DFT results

## LiScTl2 (space group P4/mmm)
DFT-r2SCAN results
energy above hull: 0.0 meV/atom
cohesive energy: 2.78 eV/atom
states at Fermi level: 0.45 per eV per atom
unenhanced Sommerfeld coefficient: 4.28 mJ/(mol K²)
density: 8.72 g/cm³
formation energy with spin-orbit coupling: -0.384 eV/atom

## InY₂Ge₂ (space group Cmmm, no. 65)
DFT-r2SCAN results
energy above hull: 77 meV/atom
cohesive energy: 4.41 eV/atom
states at Fermi level: 0.36 per eV per atom
unenhanced Sommerfeld coefficient: 4.25 mJ/(mol K²)
density: 6.20 g/cm³

## Cu₄Ag₃F₁₂ (space group I4/mmm, no. 139)
DFT-r2SCAN results
energy above hull: 20 meV/atom
cohesive energy: 3.44 eV/atom
states at Fermi level: 0.16 per eV per atom
unenhanced Sommerfeld coefficient: 7.2 mJ/(mol K²)
density: 5.72 g/cm³

## Zn₃PdBa₃ (space group C2/m, no. 12)
DFT-r2SCAN results
energy above hull: 38 meV/atom
cohesive energy: 2.41 eV/atom
states at Fermi level: 0.62 per eV per atom
unenhanced Sommerfeld coefficient: 10.29 mJ/(mol K²)
density: 5.50 g/cm³

## BeCu2SiS4 (space group I-42m)
DFT-PBEsol results
lowest optical phonon at the zone centre (negative if imaginary): 105.4 cm⁻¹
mean linear thermal expansion coefficient at 300 K: 6.989 10⁻⁶/K
mean Grüneisen parameter at 300 K: 0.949
heat capacity at constant pressure at 300 K: 168.40 J/(mol K)
entropy at 298.15 K: 193.92 J/(mol K)

## BaFe₂P₂O₈ (space group P1, no. 1)
r²SCAN+U results
isochoric heat capacity (50 K): 40 J/(mol K)
isochoric heat capacity (100 K): 101 J/(mol K)
isochoric heat capacity (200 K): 179 J/(mol K)
isochoric heat capacity (298 K): 225 J/(mol K)
isochoric heat capacity (600 K): 286 J/(mol K)
isochoric heat capacity (1000 K): 309 J/(mol K)

## Ga₂Rh₂Ba (space group I4/mmm, no. 139)
DFT-r2SCAN results
energy above hull: 37 meV/atom
cohesive energy: 4.43 eV/atom
states at Fermi level: 0.29 per eV per atom
unenhanced Sommerfeld coefficient: 3.40 mJ/(mol K²)
density: 7.73 g/cm³

## ScSbO₄ (space group Cmmm, no. 65)
r²SCAN, harmonic, at constant volume results
harmonic heat capacity at 298 K by r2SCAN: 109.2 J/(mol K)

## C54 titanium disilicide, double counting: fixed, bands: r2scan, kelvin: 600
r²SCAN+DMFT at 600 K with a fixed double counting, paramagnetic results
paramagnet's gap by DMFT: 0.0 eV
mass enhancement by DMFT: 1.10
electronic heat capacity coefficient γ by DMFT, per formula unit: 2.6 mJ/(mol K²)
paramagnet's largest lasting local moment along one axis by DMFT: 0.00 μB
largest instantaneous local moment along one axis by DMFT: 1.63 μB
lab value: TiSi2 (face-centred orthorhombic, Fddd): band gap 0 eV (a metal, no gap), Sommerfeld coefficient 3.36 mJ/(mol K²) (single crystal, low-temperature heat capacity)

## NbScCa₂O₆ (space group P2₁/c, no. 14)
DFT-r2SCAN results
vibrational entropy (50 K): 7 J/(mol K)
vibrational entropy (100 K): 40 J/(mol K)
vibrational entropy (200 K): 121 J/(mol K)
vibrational entropy (298 K): 192 J/(mol K)
vibrational entropy (600 K): 344 J/(mol K)
vibrational entropy (1000 K): 466 J/(mol K)

## Pt₅Ru (space group C2/m, no. 12), P = 16 GPa
PBEsol+DMFT results
electronic heat capacity coefficient γ: 21.018 mJ/(mol K²)

## Cr₂SrP₂ (space group I4/mmm, no. 139)
DFT-r2SCAN results
vibrational entropy (50 K): 12.0 J/(mol K)
vibrational entropy (100 K): 44.0 J/(mol K)
vibrational entropy (200 K): 102.5 J/(mol K)
vibrational entropy (298 K): 145.5 J/(mol K)
vibrational entropy (600 K): 228.0 J/(mol K)
vibrational entropy (1000 K): 290.5 J/(mol K)

## NiZnSi₂O₆ (space group C2/c, no. 15)
harmonic phonons (r²SCAN+U, with PBEsol+U's Born charges) results
ratio of the lowest phonon gap's upper edge to its lower (1 if there is no gap) by r2SCAN+U: 1.04
zero-point energy by r2SCAN+U: 87.5 meV per atom
vibrational entropy at 298 K by r2SCAN+U: 158 J/(mol K)
harmonic heat capacity at 298 K by r2SCAN+U: 166 J/(mol K)

## ZnAuTiMg (space group F4̄3m, no. 216)
PBEsol+DMFT results
electronic heat capacity coefficient γ: 6.484 mJ/(mol K²)

## AlCu₅Sc₆ (space group Cmmm, no. 65)
DFT-r2SCAN results
energy above hull: 10 meV/atom
cohesive energy: 4.24 eV/atom
states at Fermi level: 0.65 per eV per atom
unenhanced Sommerfeld coefficient: 18.4 mJ/(mol K²)
density: 4.88 g/cm³

## cubic perovskite HgCsF₃
DFT-r2SCAN results
isochoric heat capacity (50 K): 60.5 J/(mol K)
isochoric heat capacity (100 K): 92.0 J/(mol K)
isochoric heat capacity (200 K): 112.0 J/(mol K)
isochoric heat capacity (298 K): 118.0 J/(mol K)
isochoric heat capacity (600 K): 123.0 J/(mol K)
isochoric heat capacity (1000 K): 124.0 J/(mol K)